With derived from diffusion Monte Carlo on cohesion (with LDA's fixed nodes) and from the RPA on formation and cohesion (on r2SCAN's orbitals), we obtain for antiperovskite Mg3PN a RPA underestimation of the cohesive energy of 0.09 eV atom⁻¹.